{"formula": "beta-W", "xc": "MS-B86bl", "unit cell volume [Å³]": 128.2, "number of atoms in the cell": 8}
{"formula": "CoCu7", "sg": "#225", "xc": "PET-OMat-S (machine-learned potential)", "remark": "not the ground state", "unit cell volume [Å³]": 373.3, "number of atoms in the cell": 32}
{"formula": "Co3Ti2Si4", "sg": "P-3m1", "xc": "MACE-MPA-0 (machine-learned potential)", "unit cell volume [Å³]": 126.4, "number of formula units Z": 1}
{"formula": "Sn4Zn2S3Se3", "sg": "#156", "xc": "HSE", "unit cell volume [Å³]": 382.9, "number of formula units Z": 1}